Si2.625Fe0.375N4 (P63/m), configurationally random alloy; r2SCAN meta-GGA; heat of mixing: 59.1 meV/atom; alloy interaction parameter: 1.260 eV per shared site; ρ_calc: 3.35 g/cm³; excess volume relative to Vegard's law: 1.1 %
LuV0.5P0.5O4 (I41/amd), configurationally random alloy; r2SCAN meta-GGA; heat of mixing: 4.0 meV/atom; alloy interaction parameter: 0.097 eV per shared site; ρ_calc: 6.40 g/cm³; excess volume relative to Vegard's law: 0.1 %
Sr3Al2Sn0.5Si1.5 (Immm), configurationally random alloy; r2SCAN meta-GGA; heat of mixing: 6.7 meV/atom; alloy interaction parameter: 0.125 eV per shared site; ρ_calc: 3.43 g/cm³; excess volume relative to Vegard's law: 0.1 %
Ba1.5Sr0.5Nb5O9 (P4/mmm), configurationally random alloy; r2SCAN meta-GGA; heat of mixing: 0.6 meV/atom; alloy interaction parameter: 0.026 eV per shared site; ρ_calc: 6.71 g/cm³; excess volume relative to Vegard's law: 0.0 %
Al0.25Ga0.75N (P63mc), configurationally random alloy; r2SCAN meta-GGA; heat of mixing: 3.0 meV/atom; alloy interaction parameter: 0.032 eV per shared site; ρ_calc: 5.45 g/cm³; excess volume relative to Vegard's law: 0.0 %
Zr0.75Sn0.25O2 (P21/c), configurationally random alloy; r2SCAN meta-GGA; heat of mixing: 34.9 meV/atom; alloy interaction parameter: 0.559 eV per shared site; ρ_calc: 6.08 g/cm³; excess volume relative to Vegard's law: 0.0 %
SrInYO4 (Pnma), random alloy; r2SCAN meta-GGA; heat of mixing: 15.1 meV/atom; alloy interaction parameter: 0.211 eV per shared site; ρ_calc: 6.04 g/cm³; excess volume relative to Vegard's law: 0.2 %
GdAl0.75Sc0.25O3 (Pnma), configurationally random alloy; r2SCAN meta-GGA; heat of mixing: 22.7 meV/atom; alloy interaction parameter: 0.604 eV per shared site; net magnetic spin moment μ_spin: 0.00 μB/atom; ρ_calc: 7.19 g/cm³; excess volume relative to Vegard's law: 0.6 %
Mg1.238Ni0.762Si (Fm-3m), configurationally random alloy; r2SCAN meta-GGA (remark: The cell didn't keep the structure that is given, since its atoms moved up to 2.8 Å from their sites and it was strained by 13%, so its values are those of a distorted form); heat of mixing: 64.5 meV/atom; alloy interaction parameter: 0.410 eV per shared site; ρ_calc: 3.57 g/cm³; excess volume relative to Vegard's law: -6.1 %
LaTi0.5Ga0.5O3 (Pnma), configurationally random alloy; r²SCAN+U; heat of mixing: 6.8 meV/atom; alloy interaction parameter: 0.136 eV per shared site; net magnetic spin moment μ_spin: 0.00 μB/atom; ρ_calc: 6.66 g/cm³; excess volume relative to Vegard's law: 0.4 %
Bi12Ti0.333Sn0.667O20 (I23), configurationally random alloy; r2SCAN meta-GGA; heat of mixing: 0.0 meV/atom; alloy interaction parameter: 0.003 eV per shared site; ρ_calc: 9.03 g/cm³; excess volume relative to Vegard's law: 0.0 %